ZnSnSb2 (P-4m2, #115) was studied in PBEsol, where its unit cell volume (Z = 1) equals 124.3 Å³ and its volume per atom equals 31.06 Å³.
Within PBEsol, Y2HfTiO7 (Cm) is found to have a cell volume V of 335.4 Å³ and a number of atoms in the cell of 22.
ScTa2Al4 (I4/mmm) was studied in HSE06, where its unit cell volume equals 247.1 Å³ and its number of formula units Z equals 2.
NiGa2 (P4/mmm, #123) was studied in PBEsol, where its volume of the unit cell (3 atoms) equals 44.80 Å³ and its volume per atom equals 14.93 Å³.
Within PET-MAD-S 1.6 (machine-learned potential), V3C2Si (P6_3/mmc, #194) is found to have a cell volume (Z = 2) of 125.9 Å³.
Ni2GaAl2 (P-3m1) was studied in PBEsol, where its conventional cell volume equals 67.50 Å³ and its number of atoms in the cell equals 5.
Within r2SCAN, Ta8Pb (I4/mmm) is found to have a volume of the unit cell of 336.4 Å³ and a number of atoms in the cell of 18.
Within r²SCAN+U, Bi4CuCoO8 (P-4) is found to have a unit cell volume of 435.7 Å³ and a number of formula units Z of 2.